At the r²SCAN level, Zn2SbI (space group Pna21) shows a total magnetic moment per formula unit of 0.00 μB.
At the r²SCAN level, LiMnGa2O4(OH)6 (space group P31m) shows a magnetic moment of 0.00 μB/formula unit.
At the HSE level, Co2Ni (space group I41/amd, tetragonal) shows a total magnetic moment of 4.42 μB per formula unit.
At the r²SCAN+rVV10 level, Cs2LiScBr6 (space group P-3m1, trigonal) shows a net magnetic moment of 0.00 μB per formula unit.
At the HSE level, EuMg2La (space group Fm-3m, cubic) (remark: another spin order may be lower) shows a magnetic moment of 7.42 μB per formula unit.
According to HSE, Li3CuF6 (space group Pna21, orthorhombic) has a magnetic moment of 2.0 μB per formula unit.
According to optB86b-vdW, Ta3AsSe5 (space group Cm, monoclinic) has a total spin moment per formula unit of 0.00 μB.
According to r²SCAN+U+rVV10, NiH6C4O6 (space group P21/c, monoclinic) has a net moment per formula unit of 0.00 μB.
According to r²SCAN+U, Mn2O3F (space group Amm2, orthorhombic) has a net moment per formula unit of 0.00 μB.
At the r²SCAN level, TmCuMo2O8 (space group P2/c, monoclinic) (remark: 4f moments left out) shows a magnetic moment of 0.00 μB/formula unit.
According to r²SCAN, alpha-alane (AlH3) has a total magnetic moment of 0.00 μB per formula unit.
At the GGA-PBEsol level, La4Mn3RuSi4 (space group Pmm2, orthorhombic) (remark: another spin order may be lower) shows a total spin moment of 5.40 μB/formula unit.